DFT results

With r²SCAN, we obtain for Ga2Fr2As2O7 in Imm2, No. 44 an electron effective mass m* of 0.95 m_0.
With r²SCAN shifted to the HSE06 gap, we obtain for Am(BF4)2 in C2/m a direct absorption onset at α = 1 μm⁻¹ of 3.87 eV, a calculated absorption edge offset above E_g of 0.53 eV, a direct absorption onset at α = 10 μm⁻¹ of 5.09 eV, a direct-transition absorption coefficient α(589 nm) of 0.00 per μm and an ideal solar conversion efficiency of a 0.5 micron thick PV cell without phonon-assisted absorption of 0.5 %.
Calculations on the 189Os Mössbauer parameters of OsLa6Cl10 in P-1, No. 2 with r²SCAN+rVV10 yield an Os isomer shift relative to a ¹⁸⁹Ir source of -3.04 mm/s.
With r²SCAN, we obtain for Co3ZnB2 in C2/m a number of 3d electrons per cobalt atom in filled states of 7.9, an occupied Co 3d band centre relative to E_F of -2.42 eV, a number of 3d electrons per zinc atom in filled states of 10, an occupied Zn 3d band centre relative to E_F of -7.47 eV, a number of 2p electrons per boron atom in filled states of 2.7 and an occupied B 2p band centre relative to E_F of -5.51 eV.
Calculations on In3Pd2Ti3 in Immm, No. 71 with r²SCAN yield an average net Bader charge per Ti atom of 1.08 e, an average net Bader charge per Pd atom of -0.91 e and an average net Bader charge per In atom of -0.48 e.
Calculations on SiF4 (silicon(IV) fluoride) in C2/c, No. 15 (+1% biaxial strain in the (001) plane) with vdW-DF-C09 yield an electron effective mass m* of 0.65 m_0.
With r²SCAN with HSE06's shift, we obtain for a-ZrO2–Ta2O5–Nb2O5 (75.8 mol% ZrO2, 20.5 mol% Ta2O5, 3.7 mol% Nb2O5) (remark: a learned potential made the glass) a calculated Tauc band gap of 4.676 eV and a n(633 nm) of 2.175.
Calculations on GaZn2Cu8 in C2/m, No. 12 with r²SCAN yield a real part of the dielectric constant at a wavelength of 633 nm of -15 and a dielectric loss factor ε″ at 633 nm wavelength of 2.9.
Calculations on TeSe5 in C2, No. 5 with r²SCAN+rVV10 and r²SCAN yield a vibrational frequency with the highest IR intensity of 131 cm-1, an intensity of the strongest infrared line of 104 km/mol, a sum of IR intensities of 325 km/mol and a highest infrared-active longitudinal optical mode frequency of 231 cm-1.
Calculations on CeNaCs2Cl6 in Fm-3m, No. 225 with r²SCAN yield a largest on-site spin moment of 0.989 μB.
Calculations on Mn2CoSn in Imm2 with r²SCAN yield an average second-order on-site IFC of Mn atoms of 111 N/m, an average second-order on-site IFC of Co atoms of 84 N/m and an average second-order on-site IFC of Sn atoms of 154 N/m.
With PBEsol, we obtain for L12 TiCo3 in Pm-3m (-1.5% biaxial strain in the (110) plane) a density of 8.556 g cm⁻³, a mean nearest-neighbour distance of 2.477 angstrom, a shortest Ti–neighbor distance in the first coordination shell of 2.477 angstrom, a maximum distance from Ti to its first-shell neighbors of 2.514 angstrom and a strain perpendicular to the (110) plane of -0.028 %.